DFT results

We ran BEEF-vdW on rhombohedral Sc$_4$Ir$_2$Zn (R-3m) and found that its conventional cell volume (hexagonal axes) is 407.0 Å³, its number of formula units Z is 3 and its volume per atom is 19.38 Å³.
We ran r²SCAN on triclinic Be$_{31}$InPTe$_{31}$ (P1) and found that its conventional cell volume (Z = 1) is 1459 Å³ and its volume per atom is 22.79 Å³.